Au₂GaInO₆ (space group C2/c), at 300 K | r²SCAN | median group speed of heat-carrying modes in the direction of best heat conduction 2.3 km s⁻¹ | median τ of heat-carrying phonons along the κ_max direction 11 ps
Mn₂S₆V (space group C2/m), at 300 K | r2SCAN+rVV10 | v_median of heat carriers along the axis of smallest κ 2.0 km s⁻¹ | median phonon scattering time for heat-carrying modes in the direction of poorest heat conduction 38 ps